Computed values

SiSn (R3m); GFN1-xTB (tight binding); cell volume V (hexagonal axes): 1154 Å³; number of formula units Z: 21
PtNi (Pmmn); EAM (force field); cell volume V (Z = 2): 50.75 Å³
AtI₃ (Cmc2₁); rev-vdW-DF2; cell volume V: 737.3 Å³; number of atoms in the cell: 16
Ti₂Mo₃ (I4/mmm); r2SCAN; cell volume V (10 atoms): 157.1 Å³; volume per atom: 15.71 Å³
Au₃SbSe₄ (I-42m); PET-OMAD-S (machine-learned potential); cell volume V (Z = 2): 421.2 Å³
YCuNiS₄ (Cm); r²SCAN+rVV10; cell volume V (Z = 4): 509.0 Å³
WRh₃Al₂ (P4/mmm); r2SCAN; cell volume V: 81.78 Å³; number of formula units Z: 1
Cu₂Ga₂Te₃S (C2); r2SCAN; cell volume V (16 atoms): 398.6 Å³